DFT results

- InGaAlBP₄ in #82: PET-MAD-S 1.6 (machine-learned potential) cell volume V 303.8 Å³, number of formula units Z 2
- LiI in Fm-3m: CHGNet 0.3.0+D3(BJ) (machine-learned potential) cell volume V (8 atoms) 198.4 Å³
- In₂GaSb₃ in #156: SevenNet-l3i5 (machine-learned potential) cell volume V 206.8 Å³, number of atoms in the cell 6
- SrFeIrO₆ in #149: r2SCAN+U cell volume V 122.5 Å³, number of formula units Z 1, volume per atom 13.61 Å³
- ZrTi₂Ni in #63: r²SCAN cell volume V (16 atoms) 270.7 Å³
- Li₂ZnGeS₄ in #31: r²SCAN cell volume V (16 atoms) 317.9 Å³
- Ba₄PBiO in #107: HSEsol cell volume V (Z = 2) 473.5 Å³
- Mo4Ag in Fmmm: EAM (force field) cell volume V 322.5 Å³, number of atoms in the cell 20
- Pr5Sn3 in P63/mcm: r²SCAN cell volume V (Z = 2) 528.3 Å³, volume per atom 33.02 Å³
- silver arsenide in #25: GGA-PBEsol cell volume V (Z = 1) 68.56 Å³, volume per atom 17.14 Å³
- La₃ScO in #221: r²SCAN cell volume V (5 atoms) 134.7 Å³
- TiIrBi in #216: WC cell volume V (Z = 4) 243.6 Å³
- CaCoIn₂ in #63: optPBE-vdW cell volume V 349.8 Å³, number of formula units Z 4
- anti-K2NiF4-type Ba₄Sb₂O: GGA-PBEsol cell volume V (14 atoms) 489.8 Å³
- Ni₆HfGe₄ in #187: HSE cell volume V 142.0 Å³, number of formula units Z 1, volume per atom 12.91 Å³
- ScGa₃Al₂N₆ in #3: GGA-PBEsol (remark: doubtful: it relaxed to a cell whose proportions differ from the given one's by over 8%) cell volume V (12 atoms) 138.2 Å³, volume per atom 11.52 Å³